When the CdS(11-20) [P63mc]/SiO2(100) [P41212] interface, lattice match 2 is calculated with r2SCAN+rVV10, the work of separation per unit area is 1.21 J m-2, the shortest film–substrate distance is 2.12 angstrom and the interfacial dipole energy is -3.25 eV.
We ran r2SCAN on VCoRuRh (Pmmm, orthorhombic) and found that its incompressibility is 250 GPa.
When a neutral Al antisite on the Ag site (next to 4 Ag and 6 Al) in YAg5Al7 (C2, monoclinic) (26-atom supercell) is calculated with r2SCAN, the mean radial displacement of the defect's first coordination shell (positive outward) is 0.002 angstrom and the maximum host-atom displacement is 0.102 angstrom.
We ran r2SCAN on YZrCu3 (Cmcm) and found that its Y-site V_zz is -1.23 ×10²¹ V/m², its Y-site field-gradient asymmetry parameter is 0.19, its Zr-site V_zz is -4.41 ×10²¹ V/m², its Zr-site field-gradient asymmetry parameter is 0.11, its magnitude of the Zr quadrupole coupling constant is 18.7 MHz and its highest pure quadrupole resonance frequency of zirconium is 5.61 MHz.